AgZn2InTe4 [I-42m, No. 121] was studied in HSE06 + SOC, where its undoped Seebeck coefficient (900 K) equals -438 μV/K.